When WNi3Rh (space group P21/m) is calculated with r2SCAN meta-GGA, the resistivity–mean free path product along the worst axis is 26.8 ×10⁻¹⁶ Ω m².
We ran r2SCAN meta-GGA on Ta14Al (space group P42/mnm) and found that its resistivity–mean free path product along the worst axis is 29.9 ×10⁻¹⁶ Ω m².
We ran r2SCAN meta-GGA on Yb3Pd (space group Pnma) and found that its resistivity–mean free path product along the worst axis is 49.8 ×10⁻¹⁶ Ω m².
We ran r2SCAN meta-GGA on VPtB (space group Cmcm) and found that its resistivity–mean free path product along the worst axis is 26.3 ×10⁻¹⁶ Ω m².
When Ca2Pt6SiB (space group R-3m) is calculated with r2SCAN meta-GGA, the resistivity–mean free path product along the worst axis is 26.6 ×10⁻¹⁶ Ω m².
When LaYGe2 (space group Pmc21) is calculated with r2SCAN meta-GGA, the resistivity–mean free path product along the worst axis is 42.0 ×10⁻¹⁶ Ω m² and the spin polarisation of the current is 12 %.
We ran r2SCAN meta-GGA on MgPd14As (space group Amm2) and found that its resistivity–mean free path product along the worst axis is 16.2 ×10⁻¹⁶ Ω m².
We ran r2SCAN meta-GGA on Fe2RhAl3 (space group P4/mmm) and found that its resistivity–mean free path product along the worst axis is 32.0 ×10⁻¹⁶ Ω m².